optB86b-vdW gives Pb2CGe (R3m) a cell volume V (hexagonal axes) of 310.5 Å³ and a number of formula units Z of 3.
DFT-r2SCAN gives Ga$_4$Ti (Cmcm) a conventional cell volume (20 atoms) of 315.6 Å³.